CuSm3GeS7 (#173) by r2SCAN => elastic constant (C11) 129 GPa, elastic constant (C12) 41.4 GPa, elastic constant (C13) 53.4 GPa, elastic constant (C33) 89.7 GPa, elastic constant (C44) 39.0 GPa
Al2Ba5Ge7 (#12) by r2SCAN => elastic constant (C44) 30.1 GPa, elastic constant (C55) 29.6 GPa, elastic constant (C66) 26.1 GPa, elastic constant (C15) 1.6 GPa, elastic constant (C25) 0.9 GPa, elastic constant (C35) -1.5 GPa
CuBa2TeO6 (#2) by r2SCAN => elastic constant (C45) 9.4 GPa, elastic constant (C46) 2.8 GPa, elastic constant (C56) 8.6 GPa
NaW2O9As (#19) by r2SCAN => elastic constant (C11) 125 GPa, elastic constant (C12) 28.2 GPa, elastic constant (C13) 27.2 GPa, elastic constant (C22) 70.5 GPa, elastic constant (C23) 42.7 GPa, elastic constant (C33) 61.9 GPa
Ru2TiSc (#123) by r2SCAN => elastic constant (C11) 361 GPa, elastic constant (C12) 103 GPa, elastic constant (C13) 105 GPa, elastic constant (C33) 335 GPa, elastic constant (C44) 67.9 GPa, elastic constant (C66) 67.3 GPa
K2AuP (Cmcm) by r2SCAN+rVV10 => elastic constant (C11) 58.2 GPa, elastic constant (C12) 15.3 GPa, elastic constant (C13) 7.1 GPa, elastic constant (C22) 60.1 GPa, elastic constant (C23) 28.2 GPa, elastic constant (C33) 39.4 GPa
BaRuF6 (P-1) by r2SCAN => elastic constant (C44) 29.2 GPa, elastic constant (C55) 32.6 GPa, elastic constant (C66) 24.7 GPa, elastic constant (C14) 7.3 GPa, elastic constant (C15) 1.1 GPa, elastic constant (C16) -1.3 GPa
SrPt2Au3 (P6/mmm) by r2SCAN => elastic constant (C11) 168 GPa, elastic constant (C12) 92.4 GPa, elastic constant (C13) 105 GPa, elastic constant (C33) 245 GPa, elastic constant (C44) 49.0 GPa